DFT (r2SCAN) gives silver indium fluoride (Ag<sub>2</sub>InF<sub>6</sub>) (P4<sub>2</sub>/mnm) a density of 5.42 g cm⁻³, an E<sub>compound</sub> − E<sub>competing</sub> phases of 27 meV atom⁻¹, a cohesive energy of 3.42 eV/atom and a D(E<sub>F</sub>) of 0.32 per eV per atom. DFT (r2SCAN) predicts that TaNb2W2 (Cmcm) has an ε<sub>1</sub> at 633 nm of -3.2 and an ε<sub>2</sub> at 633 nm of 22.